According to PET-OMat-S (machine-learned potential), Ti₂Mn₂Ir₂AlGe in P4̄m2 has a unit cell volume (Z = 1) of 108.7 Å³.

At the rev-vdW-DF2 level, Mg2PCl in R3m shows a unit cell volume (hexagonal axes) of 314.3 Å³, a number of atoms in the cell of 12 and a volume per atom of 26.19 Å³.

According to GGA-PBE, TiO2 in P42/nmc has a unit cell volume (6 atoms) of 61.22 Å³.

At the r2SCAN+U+rVV10 level, TiSbO2 in Cmc21 shows a unit cell volume of 1461 Å³ and a number of atoms in the cell of 96.